DFT results

A (111̄)-oriented surface of ZnCu₂SiTe₃S in #8 (terminated by half a plane of Zn, with S beneath, from the bulk band edges) was studied in DFT (r2SCAN), where its E_vac − E_CBM equals 4.61 eV.
Within DFT (PBEsol), the (11-20) surface of RbMgSbBr6 in P312 (3.5 Å film) (remark: doubtful: the cell's symmetry or starting geometry may have kept it from a lower structure) is found to have an E_vac − E_CBM of 4.21 eV.